First-principles data

We ran hybrid DFT (HSE06) on CuNb5 (Cmmm) and found that its unit cell volume is 204.7 Å³ and its number of formula units Z is 2. We ran PET-OMat-S (machine-learned potential) on Mg$_2$Co$_3$Ni$_3$C$_2$ (P-4m2) and found that its volume of the unit cell is 108.7 Å³ and its number of atoms in the cell is 10. When MgLa$_2$SnO$_6$ (R-3) is calculated with MACE-MPA-0 (machine-learned potential), the volume of the conventional unit cell (hexagonal axes) is 394.3 Å³, the number of formula units Z is 3 and the volume per atom is 13.14 Å³. When Mg5ZrAg4 (P4/mmm) is calculated with DFT (r2SCAN), the volume of the conventional unit cell is 189.6 Å³, the number of atoms in the cell is 10 and the volume per atom is 18.96 Å³. We ran DFT (r2SCAN) on ordered Sn$_{0.5}$Si$_{0.5}$O$_2$ (F-43m) and found that its volume of the unit cell (24 atoms) is 534.3 Å³. We ran SevenNet-l3i5 (machine-learned potential) on Cd2Cu2S3Se (Cm) and found that its unit cell volume is 360.1 Å³ and its number of formula units Z is 2. We ran r²SCAN+rVV10 on CaPbSO6 (P312) and found that its cell volume is 110.3 Å³, its number of formula units Z is 1 and its volume per atom is 12.26 Å³. We ran rVV10 on C$_{28}$H$_{26}$N$_4$S$_4$ (P-1) (remark: doubtful: the cell isn't fully relaxed) and found that its unit cell volume (62 atoms) is 625.8 Å³. We ran DFT-LDA on In$_2$GaNSb$_2$ (P3m1) and found that its conventional cell volume is 300.0 Å³ and its number of atoms in the cell is 12. When Mn$_3$IrPd$_2$ (P4/mmm) is calculated with DFT (PBE), the cell volume is 85.38 Å³ and the number of formula units Z is 1. We ran DFT (r2SCAN) on Ge$_2$Si$_7$C (R3m) and found that its unit cell volume (hexagonal axes) is 562.8 Å³, its number of atoms in the cell is 30 and its volume per atom is 18.76 Å³. We ran PBE+U on CdCo2O3 (P21/m) and found that its volume of the conventional unit cell (Z = 2) is 183.2 Å³ and its volume per atom is 15.27 Å³. We ran DFT (r2SCAN) on yttrium arsenide (P-6m2) and found that its volume of the unit cell is 50.98 Å³ and its number of formula units Z is 1. When Pd$_3$MgO$_6$ (Cmmm) is calculated with DFT (r2SCAN), the unit cell volume is 219.2 Å³ and the number of atoms in the cell is 20. When FeCo$_3$Ni$_8$ (P-31m) is calculated with HSE12s, the unit cell volume is 151.8 Å³ and the number of formula units Z is 1. We ran r²SCAN+rVV10 on NaNbS$_6$ (Cc) and found that its cell volume is 667.8 Å³ and its number of atoms in the cell is 32. When plutonium oxychloride (P4/nmm) is calculated with DFT (r2SCAN), the conventional cell volume is 108.8 Å³ and the number of atoms in the cell is 6. We ran r²SCAN+rVV10 on Ba2Cu2HfS5 (C2/m) and found that its conventional cell volume is 436.6 Å³ and its number of atoms in the cell is 20. We ran PET-MAD-S 1.6+D3(BJ) (machine-learned potential) on Te$_4$Sb$_3$AsCl$_4$ (Cm) and found that its volume of the unit cell (Z = 2) is 764.4 Å³. When Li$_3$ErSb$_2$ (P-3m1) is calculated with DFT (r2SCAN), the volume of the conventional unit cell is 125.7 Å³ and the number of formula units Z is 1. We ran DFT (r2SCAN) on Mg5Ga (Amm2) and found that its cell volume is 253.7 Å³, its number of atoms in the cell is 12 and its volume per atom is 21.14 Å³. We ran SevenNet-0 (machine-learned potential) on SnCd$_2$S$_2$Se (I4mm) (remark: doubtful: it relaxed to a cell whose proportions differ from the given one's by over 8%) and found that its unit cell volume (Z = 2) is 289.8 Å³. We ran DFT (r2SCAN) on Zr$_2$O (P-31m) and found that its unit cell volume (9 atoms) is 143.0 Å³. We ran DFT-LDA on BaPdMnGa (R3m) and found that its cell volume (hexagonal axes, 12 atoms) is 268.2 Å³ and its volume per atom is 22.35 Å³.